Compound  Symmetry  System  Method  Result  observed
InAs0.875Sb0.125/In0.4375Al0.5625As0.875Sb0.125 on GaSb(001)  -  -  HSE06 + SOC  electron barrier from the first layer into the second 0.660 eV; hole barrier from the first layer into the second 0.143 eV; calculated first layer's gap 0.135 eV; calculated second layer's gap 0.938 eV  -
Ba2ReO5  Pnma  -  r2SCAN  energy of formation -2.6 eV/atom  -
CuAuSe2S2  P21/m  at 300 K  r2SCAN  frequency below which heat is carried in 100 nm grains (50%) 45 cm-1; frequency below which heat is carried in 100 nm grains (90%) 84 cm-1  -
Mn2Fe  I4/mmm  -  r2SCAN  volume 14 Å³/atom  -
SrHf4(PO4)6  R-3  -  r2SCAN  vibrational free energy (50 K) 90 meV/atom; vibrational free energy (100 K) 88 meV/atom; vibrational free energy (200 K) 79 meV/atom; vibrational free energy (298 K) 63 meV/atom; vibrational free energy (600 K) -16 meV/atom; vibrational free energy (1000 K) -173 meV/atom  -
ordered GaAs0.2Sb0.8  I-4  +1.5% biaxial strain in the (110) plane  HSE06  calculated band gap 0.5 eV  unstrained GaAs0.2Sb0.8 (alloy, F-43m): band gap = 0.68 eV (polycrystal, 300 K, optical)
Ag3RhF6  Fmmm  -  r2SCAN  energy above hull 60 meV/atom; cohesive energy 3.34 eV/atom; density 5.95 g/cm³  -
La4Bi3N2  C2/m  -  r2SCAN+rVV10  energy of formation -1.2 eV/atom  -